{"formula": "Al2CS", "sg": "R-3m", "xc": "r²SCAN", "unit cell volume (hexagonal axes, 12 atoms) [Å³]": 144.0}
{"formula": "CSe2", "sg": "Pnma", "xc": "SevenNet-0+D3(BJ) (machine-learned potential)", "remark": "doubtful: it relaxed to a cell whose proportions differ from the given one's by over 8%", "unit cell volume [Å³]": 361.7, "number of formula units Z": 4}
{"formula": "sodium hafnium nitride (NaHf3N4)", "sg": "P63mc", "xc": "r²SCAN", "unit cell volume [Å³]": 394.6, "number of atoms in the cell": 32, "volume per atom [Å³]": 12.33}
{"formula": "CsZn2GaSe4", "sg": "I222", "xc": "GGA-PBEsol", "unit cell volume (Z = 2) [Å³]": 472.1}
{"formula": "wurtzite ZnO", "sg": "P63mc", "xc": "GGA-PBEsol", "unit cell volume [Å³]": 47.11, "number of atoms in the cell": 4}
{"formula": "Li2H4O2BrI", "sg": "Pmm2", "xc": "LDA", "unit cell volume (Z = 1) [Å³]": 128.4, "volume per atom [Å³]": 12.84}
{"formula": "Nb-V-Mn compound Nb2VMn", "sg": "Fm-3m", "xc": "HSEsol", "unit cell volume [Å³]": 229.1, "number of atoms in the cell": 16, "volume per atom [Å³]": 14.32}
{"formula": "scandium gallium nitride (ScGaN2)", "sg": "R-3m", "xc": "LDA", "unit cell volume (hexagonal axes) [Å³]": 121.4, "number of formula units Z": 3}